Calculated properties

Formula; Method; Remark; Vibrational entropy at room temperature [k_B per atom]; Zero-point energy [meV/atom]
amorphous 64SnO2–36ZnO (mol%); r²SCAN+rVV10; a learned potential made the glass; 2.49; 65.6